DFT results

We ran SevenNet-0 (machine-learned potential) on tetragonal Hf$_3$Si$_2$ in P4/mbm, #127 and found that its cell volume V is 181.6 Å³, its number of formula units Z is 2 and its volume per atom is 18.16 Å³. We ran PET-OMat-S (machine-learned potential) on orthorhombic nickel monogermanide and found that its cell volume V (Z = 4) is 109.1 Å³ and its volume per atom is 13.64 Å³. We ran r2SCAN meta-GGA on tetragonal CoW$_4$Ta$_5$ in P4/mmm, #123 and found that its cell volume V (Z = 1) is 162.9 Å³ and its volume per atom is 16.29 Å³. When cubic CdUSr$_2$O$_6$ in Fm-3m, #225 is calculated with LDA+U, the cell volume V is 595.9 Å³, the number of formula units Z is 4 and the volume per atom is 14.90 Å³. When orthorhombic As$_2$OS$_2$ in Cmc2$_1$, #36 is calculated with r2SCAN+D3(BJ), the cell volume V (Z = 4) is 404.1 Å³. We ran PET-OMat-S+D3(BJ) (machine-learned potential) on AgInCl4 in R-3m and found that its cell volume V (hexagonal axes) is 423.2 Å³ and its number of formula units Z is 3. When tetragonal ZnFe$_2$Na$_4$As$_4$ in I-42m, #121 is calculated with r2SCAN+rVV10, the cell volume V is 449.2 Å³, the number of formula units Z is 2 and the volume per atom is 20.42 Å³. When monoclinic Ag$_3$Ni$_4$Co$_5$ in Cm, #8 is calculated with r2SCAN meta-GGA (remark: doubtful: it relaxed to a cell whose proportions differ from the given one's by over 8%), the cell volume V is 301.5 Å³ and the number of atoms in the cell is 24. We ran r2SCAN meta-GGA on cubic InPtZrLi in F-43m, #216 and found that its cell volume V (Z = 4) is 275.7 Å³. When cubic praseodymium orthogallate in Pm-3m, #221 is calculated with DFT (PBEsol), the cell volume V is 56.33 Å³ and the number of formula units Z is 1. We ran DFT (PBEsol) on tetragonal PtPd$_2$Ta in P4/mmm, #123 and found that its cell volume V is 60.60 Å³ and its number of atoms in the cell is 4. We ran HSE06 hybrid DFT on rock salt cadmium(II) sulfide and found that its cell volume V (8 atoms) is 162.7 Å³. When orthorhombic BiTlO$_4$ in Fdd2, #43 is calculated with r2SCAN meta-GGA, the cell volume V (48 atoms) is 681.1 Å³ and the volume per atom is 14.19 Å³. When tetragonal In$_3$Ir in P4$_2$/mnm, #136 is calculated with r2SCAN meta-GGA, the cell volume V is 359.8 Å³, the number of formula units Z is 4 and the volume per atom is 22.49 Å³. When monoclinic Al$_2$ZnSb$_2$Te in Cm, #8 is calculated with HSEsol, the cell volume V (12 atoms) is 343.1 Å³. We ran DFT (PBEsol) on AgCu6Ge in Amm2 and found that its cell volume V (Z = 2) is 199.5 Å³. When triclinic Mo$_2$W$_2$Ta$_3$ in P-1, #2 is calculated with DFT (PBEsol), the cell volume V (Z = 1) is 114.0 Å³. When orthorhombic BiZn$_3$Sr$_3$Na$_3$As$_2$ in Imm2, #44 is calculated with DFT (PBEsol), the cell volume V (24 atoms) is 614.3 Å³ and the volume per atom is 25.60 Å³. When monoclinic HgPbNa$_2$F$_8$ in P2/m, #10 is calculated with r2SCAN meta-GGA, the cell volume V is 185.9 Å³, the number of formula units Z is 1 and the volume per atom is 15.49 Å³. We ran r2SCAN+rVV10 on pyrite-type MgSe$_2$ in Pa-3, #205 and found that its cell volume V is 267.0 Å³ and its number of atoms in the cell is 12. When tetragonal Zn$_2$PdAgTi$_8$ in I4/mmm, #139 is calculated with r2SCAN+D3(BJ), the cell volume V is 382.7 Å³ and the number of atoms in the cell is 24. We ran DFT (PBE) on cubic SrHfO3 in Pm-3m and found that its cell volume V is 70.34 Å³ and its number of atoms in the cell is 5. We ran HSE06 hybrid DFT on hexagonal magnesium telluride in P6$_3$/mmc, #194 and found that its cell volume V (8 atoms) is 208.8 Å³. We ran HISS+SOC on tetragonal ZnTaMg in P4/nmm, #129 and found that its cell volume V is 105.8 Å³ and its number of atoms in the cell is 6.